First-principles data

[r2SCAN meta-GGA] Ca3LaPd8 in R3m: Vzz at the La nucleus = 0.66 ×10²¹ V/m², EFG asymmetry parameter η at the La site = 0.00, La NQCC (absolute value) = 3.27 MHz, highest NQR transition frequency for La = 0.701 MHz
[r2SCAN meta-GGA] LaYMgAl in P4mm, on the lattice of LaYAgAl (remark: doubtful): mean Fermi velocity ⟨vF⟩ = 2.512 10⁵ m/s
[r²SCAN with HSE06 band edges] Mg2ZnP2 in P3m1, Eu_Zn: no-phonon line energy for electron trapping by the defect in charge state +1 = 1.14 eV, structural relaxation energy after a defect of charge +1 captures an electron = 0.15 eV, PL band maximum ħω_max for radiative capture of a CBM electron in charge state +1 = 0.99 eV, full width at half maximum of the emission band at 300 K for electron capture at charge +1 = 0.21 eV
[HSE06 hybrid DFT] Hg2Cd2ZnTe5 in I-4m2: calculated direct gap Eg^dir = 0.88 eV, calculated energy gap including spin-orbit interaction = 0.58 eV, calculated Eg^dir (with SOC) = 0.58 eV
[r2SCAN meta-GGA] Co4Al3Ge in R-3m: calculated Eg = 0.0 eV
[r2SCAN meta-GGA] Ga2AsSb (001) with a TiC overlayer: interfacial energy γ = 1.05 J/m2
[r2SCAN meta-GGA] RbNa2B6O10Br in Pnma: average Bader charge of Rb = 0.88 e, average Bader charge of Na = 0.90 e, average Bader charge of B = 2.43 e, average Bader charge of O = -1.64 e, average Bader charge of Br = -0.84 e
[r2SCAN meta-GGA] BaLaPt2 in P4/mmm: 11 component of the elastic stiffness tensor in Voigt notation = 110 GPa, 12 component of the elastic stiffness tensor in Voigt notation = 44.7 GPa, 13 component of the elastic stiffness tensor in Voigt notation = 40.0 GPa, 33 component of the elastic stiffness tensor in Voigt notation = 117 GPa, 44 component of the elastic stiffness tensor in Voigt notation = 13.4 GPa, 66 component of the elastic stiffness tensor in Voigt notation = 17.1 GPa
[r²SCAN + SOC] Ni2RhPt3 in P4/mmm: magnetic hardness parameter = 3.83, upper limit of the energy product = 63 kJ/m³, spin-only saturation magnetization μ₀M_s = 0.56 T
[r2SCAN meta-GGA] Mg3Al4C4S in R-3m: density ρ = 2.94 g/cm3, ΔE vs. competing phases = 26 meV atom⁻¹, crystal binding energy relative to isolated atoms = 4.82 eV/atom
[DFT (PBEsol)] CeCuOTe in P4/nmm: average DOS within approximately ±0.2 eV of the Fermi level = 1.621 states/eV per atom, degree of spin polarisation around EF = 98.57 %, highest spin moment of any atom = 0.826 μ_B
[r²SCAN+U+rVV10] Cs3MnCl7 in P4/mbm: Curie temperature = 14 K, mean-field ordering temperature = 33 K, Weiss temperature = 33 K, magnon bandwidth = 11 meV